Computed values

Within DFT-r2SCAN, HfZr3C2 [P-6m2] is found to have a cell volume of 100.9 Å³ and a number of atoms in the cell of 6.
Within DFT-r2SCAN, Y3MgAu2 [P4/mmm] is found to have a cell volume of 147.8 Å³ and a number of atoms in the cell of 6.
Within DFT (LDA), PtNi [P-6m2] is found to have a cell volume (Z = 1) of 25.45 Å³.
NaCuS [F-43m] was studied in DFT-PBEsol, where its cell volume equals 204.6 Å³, its number of formula units Z equals 4 and its volume per atom equals 17.05 Å³.
Within DFT-PBE, B4Sb3P [P-43m] is found to have a cell volume (8 atoms) of 132.2 Å³ and a volume per atom of 16.52 Å³.
Within DFT-PBEsol, Ti4Fe3Rh [P4/mmm] is found to have a cell volume of 103.4 Å³ and a number of atoms in the cell of 8.
Gd3Rb2TlS6 [C2/m] was studied in DFT-PBEsol, where its cell volume equals 635.7 Å³, its number of formula units Z equals 2 and its volume per atom equals 26.49 Å³.
Within DFT-PBEsol, HfOs4Zn2Ge [P4/mmm] is found to have a cell volume of 114.7 Å³, a number of atoms in the cell of 8 and a volume per atom of 14.34 Å³.
Cd3ZnTe2Se2 [Amm2] was studied in DFT-r2SCAN, where its cell volume equals 484.9 Å³ and its number of formula units Z equals 2.
Within DFT-PBEsol, Ge2N2O [Cmc21] is found to have a cell volume of 277.0 Å³ and a number of formula units Z of 4.
Within DFT (LDA), Ti3NbN4 [Pm-3m] is found to have a cell volume (Z = 1) of 75.57 Å³ and a volume per atom of 9.446 Å³.
Within DFT-r2SCAN, CaCuScS3 [Cmcm] is found to have a cell volume (Z = 4) of 454.8 Å³ and a volume per atom of 18.95 Å³.
BaS3 [P-421m] was studied in DFT-PBEsol, where its cell volume equals 189.0 Å³ and its number of atoms in the cell equals 8.
LaCeGeI2 [P3m1] was studied in r²SCAN+rVV10, where its cell volume (Z = 1) equals 185.2 Å³.
Within DFT-HSE06, SrLaMgHfO5F [P21] is found to have a cell volume of 266.0 Å³, a number of atoms in the cell of 20 and a volume per atom of 13.30 Å³.
Li3Pd [I4/mmm] was studied in DFT-r2SCAN, where its cell volume equals 116.3 Å³, its number of atoms in the cell equals 8 and its volume per atom equals 14.54 Å³.
Within DFT-r2SCAN, rhombohedral LaGaO3 [R-3c] is found to have a cell volume (hexagonal axes) of 353.7 Å³ and a number of formula units Z of 6.
MgCdZn2O4 [Amm2] was studied in vdW-DF-cx, where its cell volume equals 219.5 Å³ and its number of formula units Z equals 2.
La3Si2 [P4/mbm] was studied in SevenNet-l3i5 (machine-learned potential), where its cell volume (10 atoms) equals 279.6 Å³.
Within optB88-vdW, RbTaSI4 [C2] is found to have a cell volume of 518.0 Å³ and a number of atoms in the cell of 14.
Within DFT-r2SCAN, La2ZnCrO6 [R-3] is found to have a cell volume (hexagonal axes) of 356.7 Å³ and a number of formula units Z of 3.
BaNiP [P63/mmc] was studied in DFT-r2SCAN, where its cell volume (Z = 2) equals 132.1 Å³ and its volume per atom equals 22.02 Å³.
Cs3KAg2Sb2 [Pm] was studied in r²SCAN+rVV10, where its cell volume equals 312.8 Å³ and its number of formula units Z equals 1.
Nb5Bi [C2/m] was studied in DFT-r2SCAN, where its cell volume (Z = 2) equals 227.9 Å³.
Cu3InAl2 [P4/mmm] was studied in optB88-vdW (remark: doubtful: it relaxed to a cell whose proportions differ from the given one's by over 8%), where its cell volume (Z = 1) equals 90.47 Å³.
Within GFN1-xTB (tight binding), WMoSe4 [P-6m2] (remark: doubtful: it relaxed to a cell whose proportions differ from the given one's by over 8%) is found to have a cell volume of 116.1 Å³ and a number of formula units Z of 1.
Sr2MnMoO6 [I4/m] was studied in DFT-PBEsol (remark: doubtful), where its cell volume equals 232.0 Å³ and its number of formula units Z equals 2.
CH2O2 [Pna21] was studied in DFT-r2SCAN, where its cell volume (Z = 4) equals 195.6 Å³ and its volume per atom equals 9.780 Å³.
Within DFT-PBE, GeSnO4 [Cmmm] is found to have a cell volume of 133.9 Å³ and a number of formula units Z of 2.
FrAlS2 [C2/c] was studied in DFT-HSE06, where its cell volume equals 528.0 Å³ and its number of formula units Z equals 4.
Within DFT-PBEsol, Mo [Im-3m] is found to have a cell volume of 30.73 Å³ and a number of atoms in the cell of 2.
Within DFT-r2SCAN, La2Ni3IrSn4 [P4mm] is found to have a cell volume of 208.3 Å³ and a number of formula units Z of 1.